Simulation summary

[r²SCAN] MgCr2Se4 in Fd-3m: unit cell volume = 1229 Å³, number of formula units Z = 8
[PET-OMat-S (machine-learned potential)] ordered Si1.5Ge0.5C in No. 9: unit cell volume = 322.3 Å³, number of atoms in the cell = 24
[GFN1-xTB (tight binding)] Pt in No. 225: unit cell volume = 69.13 Å³, number of atoms in the cell = 4
[EAM (force field)] Zr4NiAg in No. 124: unit cell volume = 237.3 Å³, number of atoms in the cell = 12
[r2SCAN+rVV10] In2GeSe in No. 122: unit cell volume = 466.9 Å³, number of atoms in the cell = 16, volume per atom = 29.18 Å³
[r²SCAN] ScTaZr6 in P-6m2: unit cell volume = 181.9 Å³, number of atoms in the cell = 8
[r²SCAN] CdI2-type PdTe2: unit cell volume = 75.24 Å³, number of formula units Z = 1, volume per atom = 25.08 Å³
[HSEsol] RhSnCl5 in No. 14: unit cell volume = 885.4 Å³, number of atoms in the cell = 28
[PET-OMat-S (machine-learned potential)] BaSrZr2As4O16 in No. 12: unit cell volume (48 atoms) = 783.5 Å³
[r2SCAN+rVV10] TiCrC2 in No. 123 (remark: doubtful): unit cell volume (Z = 1) = 36.68 Å³, volume per atom = 9.171 Å³
[DFT-LDA] Al5Sb3O3 in No. 25: unit cell volume (Z = 1) = 243.2 Å³
[SG4] Nb2NiAs in No. 11: unit cell volume (Z = 2) = 120.5 Å³